Q: What does r2SCAN meta-GGA give for LaAg2Al2 [I4/mmm]?
A: The ΔHf is -0.4 eV per atom.

Task: estimate the r2SCAN+U result for orthorhombic calcium ferrate(IV).
Answer: interband imaginary permittivity ε″ at 0.5 eV 4.0, interband imaginary permittivity ε″ at 0.75 eV 4.5, interband imaginary permittivity ε″ at 1 eV 6.7, interband imaginary permittivity ε″ at 1.25 eV 8.9, interband imaginary permittivity ε″ at 1.5 eV 6.8 and interband imaginary permittivity ε″ at 2 eV 4.6